Simulation summary

When Ba₂GeSbTe₅ (space group Cmc2₁, no. 36) is calculated with r2SCAN+rVV10, the 5p orbital population per Ba atom (occupied states) is 6.0, the centre of gravity of the occupied Ba 5p states with respect to the Fermi energy is -13.92 eV, the 4s orbital population per Ge atom (occupied states) is 1.6, the centre of gravity of the occupied Ge 4s states with respect to the Fermi energy is -8.86 eV, the 4p orbital population per Ge atom (occupied states) is 2.4 and the 5s orbital population per Sb atom (occupied states) is 1.9.

When Sr5Zr3F22 (space group P21212) is calculated with r2SCAN, the avg. Bader vol. (Sr) is 16.0 Å³, the avg. Bader vol. (Zr) is 9.4 Å³ and the avg. Bader vol. (F) is 13.5 Å³.

We ran r2SCAN on BaZnO2 (space group Cmcm) and found that its band gap pressure coefficient is 39.0 meV/GPa, its theoretical dE_g/d ln V is -3.91 eV, its theoretical logarithmic volume derivative of the minimum direct bandgap is -4.01 eV and its modulus of hydrostatic compression is 100 GPa.

When NaGaSe₂O₈ (space group C2/m, no. 12) is calculated with r2SCAN, the lowest zone-center optical phonon frequency (negative if imaginary) is 83.95 cm^-1, the mean electronic dielectric constant ε∞ is 2.888 and the directionally averaged long-wavelength refractive index is 1.700.

We ran r2SCAN on Na₃TiCo₂O₆ (space group C2/m, no. 12) and found that its formation energy from the elements is -2.05 eV per atom.

We ran r2SCAN on Co4Rh5Pt (space group P-3m1) (remark: the magnetic order is undecided) and found that its net spin moment is 0.84 μ_B/atom.

We ran r2SCAN on Gd₃Ni₂Ga₉ (space group Immm, no. 71) and found that its elastic shear modulus is 61 GPa and its Young's modulus E is 150 GPa.

We ran r2SCAN+rVV10 on C₁₂H₁₁ClN₂O₃ (space group P2₁, no. 4) and found that its theoretical lowest direct bandgap is 2.69 eV.

When a film of Y₂C(101̄4) on CdO(100) is calculated with r2SCAN+rVV10, the shortest film–substrate distance is 2.16 Å and the dipole potential step across the interface is -0.524 eV.

We ran r2SCAN+rVV10 on PdV₂Te₆ (space group C2/m, no. 12) and found that its 4d orbital population per Pd atom (occupied states) is 9.1, its centre of gravity of the occupied Pd 4d states with respect to the Fermi energy is -3.83 eV, its 3d orbital population per V atom (occupied states) is 3.9, its centre of gravity of the occupied V 3d states with respect to the Fermi energy is -1.49 eV, its 5s orbital population per Te atom (occupied states) is 1.9 and its centre of gravity of the occupied Te 5s states with respect to the Fermi energy is -11.19 eV.

When Sr2TiO(PO4)2 (space group Cc) (at 300 K) is calculated with r2SCAN, the lattice contribution to the thermal conductivity is 2.1 W m-1 K-1, the lattice thermal conductivity without isotope scattering is 2.1 W m-1 K-1, the lattice thermal conductivity at a crystallite size of 100 nm is 1.9 W m-1 K-1, the phonon thermal diffusivity is 0.90 mm²/s, the volumetric specific heat at constant volume is 2.34 MJ/(m³ K) and the heat-capacity-weighted relative anharmonic linewidth (% of phonon frequency) is 2.9.

When FeZrF₆ (space group P1̄, no. 2) is calculated with r2SCAN+U, the elastic shear modulus is 13.9 GPa, the Young's modulus E is 26.8 GPa, the Poisson's ratio σ is -0.03, the ρ is 3.49 g/cm³, the modulus of hydrostatic compression is 4.8 GPa and the universal anisotropy is 9.2.

We ran r2SCAN on Ag₂CdO₄ (space group I4₁/a, no. 88) (remark: without LO-TO splitting) and found that its maximum zone-center phonon frequency (no LO-TO splitting) is 612 cm^-1.

When La₆Ge₃SeS₂ (space group C2/m, no. 12) is calculated with r2SCAN+rVV10, the centre of gravity of the occupied Ge 4p states with respect to the Fermi energy is -0.83 eV, the 4p orbital population per Se atom (occupied states) is 4.6, the centre of gravity of the occupied Se 4p states with respect to the Fermi energy is -3.53 eV, the 3p orbital population per S atom (occupied states) is 4.7 and the centre of gravity of the occupied S 3p states with respect to the Fermi energy is -3.68 eV.

We ran PBEsol on Pb₄SSe₃ (space group R3̄m, no. 166) and found that its theoretical smallest direct gap is 0.174 eV.

When KV₂Br₆ (space group C2/m, no. 12) is calculated with r2SCAN+U+rVV10, the net spin moment is 0.56 μ_B/atom.

When YScWO6 (space group P-31c) is calculated with r2SCAN shifted to the HSE06 gap, the long-wavelength refractive index is 2.10, the high-frequency dielectric constant is 4.40, the refractive index at 589 nm is 2.16, the long-wavelength refractive-index anisotropy is 0.089, the birefringence (λ = 589 nm) is 0.095 and the V-number is 26.

When Co_Ca in Ba₂CaBi₂ (space group Cmc2₁, no. 36) (defect formation energy minimized over growth conditions) is calculated with r2SCAN+rVV10 with HSE06 band edges, the formation energy for EF in the middle of the band gap is 2.23 eV.

We ran HSE06 on FrLiZnPo₂ (space group I4̄m2, no. 119) and found that its mean atomic volume is 34.9 Å³/atom.

We ran r2SCAN on PdPt₁₄Cu (space group Amm2, no. 38) and found that its DOS(EF) (with SOC) is 1.45 per eV per atom.

We ran r2SCAN on CaMg₂Pd₂Ge₂ (space group R3̄m, no. 166) and found that its unscreened free-carrier plasma energy ħω_p is 4.69 eV, its minimum unscreened plasma energy over polarizations is 1.34 eV, its ħω of the lowest plasmon is 13.98 eV, its plasmonic FOM (−Re ε/Im ε) at 633 nm is 0.55 and its solar energy absorption of an opaque layer is 41 %.

We ran r2SCAN on ScZr5In2 (space group Pbam) and found that its unscreened free-carrier plasma energy ħω_p is 2.72 eV, its minimum unscreened plasma energy over polarizations is 2.48 eV, its ħω of the lowest plasmon is 15.68 eV, its plasmonic FOM (−Re ε/Im ε) at 633 nm is 0.30, its solar energy absorption of an opaque layer is 38 % and its visible transmittance T_vis at a film thickness of 10 nm is 25 %.

When BaInP (space group P3m1) is calculated with r2SCAN+rVV10, the in-plane (ab) electron effective mass is 0.82 m₀ and the me* along c is 0.70 m₀.

We ran r2SCAN on Pt₄Ag₂SeS₅ (space group Cm, no. 8) and found that its mean atomic volume is 19.1 Å³/atom.